Computed values

When indium monosulfide (P-6m2, hexagonal) is calculated with r2SCAN and r2SCAN+rVV10, the largest linear electro-optic coefficient is 2.77 pm/V, the max. electro-optic FOM (n³r) is 45.4 pm/V and the max. EO figure of merit n³r/εr (εr parallel to the field) is 4.62 pm/V.